DFT results

rhombohedral HgCdSe2 in R-3m, rhombohedral | r2SCAN | volume of the conventional unit cell (hexagonal axes) 280.6 Å³ | number of formula units Z 3 | volume per atom 23.39 Å³
orthorhombic NiLa3 in Pnma, orthorhombic | LAK | volume of the conventional unit cell (16 atoms) 539.8 Å³
monoclinic C7H3F2As in P21/m, monoclinic | rVV10 | volume of the conventional unit cell 340.1 Å³ | number of atoms in the cell 26
hexagonal AlPt4Li3 in P-6m2, hexagonal | r2SCAN | volume of the conventional unit cell (Z = 1) 109.8 Å³
orthorhombic InPd2Ba2 in Fdd2, orthorhombic | r2SCAN | volume of the conventional unit cell (40 atoms) 1149 Å³ | volume per atom 28.73 Å³
orthorhombic InLiS in Cmcm, orthorhombic | r2SCAN | volume of the conventional unit cell 270.7 Å³ | number of atoms in the cell 12 | volume per atom 22.56 Å³
monoclinic Sn4SiAs6 in Cc, monoclinic | r2SCAN+rVV10 | volume of the conventional unit cell 1164 Å³ | number of atoms in the cell 44 | volume per atom 26.45 Å³
rhombohedral AgNO3 in R3m, rhombohedral | SevenNet-l3i5 (machine-learned potential) | volume of the conventional unit cell (hexagonal axes, 15 atoms) 201.4 Å³
monoclinic BiSnCuSb in Pm, monoclinic | MACE-MPA-0 (machine-learned potential) | volume of the conventional unit cell (8 atoms) 253.9 Å³
orthorhombic Sn2Pb2ZnTe5 in Imm2, orthorhombic | PBEsol | volume of the conventional unit cell 604.6 Å³ | number of atoms in the cell 20 | volume per atom 30.23 Å³
triclinic Mo2NbInO6 in P-1, triclinic | r2SCAN | volume of the conventional unit cell 301.2 Å³ | number of atoms in the cell 20
La2CoCuGe2N2 in P-4m2 | PBEsol | volume of the conventional unit cell 126.5 Å³ | number of atoms in the cell 8
tetragonal Ru2SiP in P4/mmm, tetragonal | SCAN | volume of the conventional unit cell 49.57 Å³ | number of formula units Z 1
tetragonal Fe4Ta5Si4 in I4/m, tetragonal | PBE | volume of the conventional unit cell (26 atoms) 360.1 Å³ | volume per atom 13.85 Å³
TlAg7Cd4Ge4S16 in P1 | r2SCANh | volume of the conventional unit cell (Z = 1) 750.1 Å³
HfZrO4 in Pc | r2SCAN | volume of the conventional unit cell 140.0 Å³ | number of atoms in the cell 12 | volume per atom 11.67 Å³
monoclinic C7H6N2 in P21, monoclinic | PET-OMAD-S+D3(BJ) (machine-learned potential) | volume of the conventional unit cell (Z = 2) 268.5 Å³
orthorhombic Ba4SiGeO8 in Pmn21, orthorhombic | HSE06 | volume of the conventional unit cell 462.6 Å³ | number of atoms in the cell 28
Hf2TiS5Se in Cm | r2SCAN+D3(BJ) | volume of the conventional unit cell 392.5 Å³ | number of formula units Z 2
monoclinic KTcO5P in C2/c, monoclinic | r2SCAN | volume of the conventional unit cell (Z = 4) 403.2 Å³ | volume per atom 12.60 Å³
PbTbF5 in P3m1 | r2SCAN | volume of the conventional unit cell (Z = 1) 105.9 Å³ | volume per atom 15.13 Å³
monoclinic Nb3LiO8 in P21/c, monoclinic | HSE06 | volume of the conventional unit cell 549.1 Å³ | number of formula units Z 4 | volume per atom 11.44 Å³
tetragonal Ni5Fe2Mn3 in P4/mmm, tetragonal | PET-OMat-S (machine-learned potential) | volume of the conventional unit cell (Z = 1) 119.8 Å³ | volume per atom 11.98 Å³
orthorhombic HgCl2 in Cmce, orthorhombic | PBEsol | volume of the conventional unit cell 349.3 Å³ | number of atoms in the cell 12